compound & symmetry & case & theory & remark & defect formation energy at mid-gap [eV] \\
\hline
monoclinic CaS3O10 & P2_1/c, monoclinic & N at the O position, Wyckoff position 4e (0.18, 0.65, 0.35), at the chemical potential limit most favorable to the defect & r²SCAN with HSE06 band edges & - & 1.92 \\
cubic MgHg3Se4 & P-43m, cubic & Se vacancy, in the growth environment that most promotes this defect & r²SCAN+rVV10 with HSE06 band edges & further charges may be stable & 0.77 \\
Na3Tm2InSe6 & C2/m & Se vacancy, site 8j at 0.24 0.34 0.73, in the growth that favours it most & r²SCAN+rVV10 with HSE06 band edges & further charges may be stable & 1.55 \\
trigonal Bi4In2S9 & P-3c1, trigonal & Mg at the In position, in the growth environment that most promotes this defect & r²SCAN+rVV10 with HSE06 band edges & - & -0.04 \\
rhombohedral Cd5SeS4 & R3m, rhombohedral & F at the Se position, in the growth environment that most promotes this defect & r²SCAN+rVV10 with HSE06 band edges & - & 0.46 \\
c-trihafnium tetranitride & - & interstitial Li atom, in equilibrium with the host's decomposition products & r²SCAN with HSE06 band edges & - & 5.02 \\
tetragonal strontium lanthanum gallate (SrLaGaO4) & I4mm, tetragonal & O vacancy, Wyckoff position 4b at (0, 0.5, 0.15), most favourable chemical potential limit for the defect & r²SCAN with HSE06 band edges & further charges may be stable & -0.18 \\
BaHfN2 & P4/nmm & Al on Hf's site, in the growth that favours it most & r²SCAN with HSE06 band edges & - & 1.74 \\
In3AlP4 & P-43m & P on In's site, in the growth that favours it most & r²SCAN with HSE06 band edges & - & 1.78 \\
rhombohedral magnesium monosulfide (MgS) & R3m, rhombohedral & O at the S position, under growth conditions most conducive to the defect, on the 3a site at (0, 0, 0.53) & r²SCAN with HSE06 band edges & - & 1.06 \\
trigonal CaZn2Sb2 & P-3m1, trigonal & Sb vacancy, in the growth environment that most promotes this defect & r²SCAN+rVV10 with HSE06 band edges & further charges may be stable & 1.97 \\
monoclinic Bi3In5S12 & C2/m, monoclinic & S vacancy, 4i site at (0.19, 0, 0.35), under the growth conditions most favorable for the defect & r²SCAN with HSE06 band edges & further charges may be stable & -0.20 \\